Computed values

ZrTe2Cl2 (C2/m) by rev-vdW-DF2 => unit cell volume (20 atoms) 563.0 Å³
AlCu₂Pd₃ (Cmmm, No. 65) by r²SCAN => unit cell volume (Z = 4) 322.1 Å³
Ba₂CdGa₇ (P4̄m2, No. 115) by r²SCAN => unit cell volume (Z = 1) 230.2 Å³
O₃STe₂ (Pmn2₁, No. 31) by r2SCAN+rVV10 => unit cell volume 228.4 Å³, number of atoms in the cell 12
FeNb₂ (I4/mcm, No. 140) by r²SCAN => unit cell volume 191.0 Å³, number of formula units Z 4
AsLiMn (P4/nmm, No. 129) by r²SCAN => unit cell volume (Z = 2) 109.0 Å³, volume per atom 18.16 Å³
Cu₄MoNi₃ (P4̄m2, No. 115) by EAM (force field) => unit cell volume (8 atoms) 94.74 Å³, volume per atom 11.84 Å³
BeCdTe₄Zn₂ (Cm, No. 8) by r²SCAN => unit cell volume 457.1 Å³, number of atoms in the cell 16
CeIr₃ (R3̄m, No. 166) by r²SCAN => unit cell volume (hexagonal axes) 640.4 Å³, number of atoms in the cell 36
As₂Ru₂SeTe (P1̄, No. 2) by PET-MAD-S 1.6 (machine-learned potential) => unit cell volume 227.9 Å³, number of formula units Z 2
GeSi₂ (Imm2, No. 44) by PET-MAD-S 1.6 (machine-learned potential) => unit cell volume (Z = 4) 251.6 Å³
Ta₃W₅ (Cmmm, No. 65) by HISS => unit cell volume 262.5 Å³, number of formula units Z 2
O₄SiSn (I4̄, No. 82) by MACE-MPA-0 (machine-learned potential) => unit cell volume 223.2 Å³, number of formula units Z 2
MgO₆SiY₂ (R3̄, No. 148) by BEEF-vdW => unit cell volume (hexagonal axes, Z = 3) 318.2 Å³, volume per atom 10.61 Å³
AsIn₄NP₂ (P3m1, No. 156) by GFN1-xTB (tight binding) => unit cell volume (8 atoms) 195.9 Å³
AsAu₆O₈P (P23, No. 195) by PBEsol => unit cell volume 224.1 Å³, number of formula units Z 1, volume per atom 14.01 Å³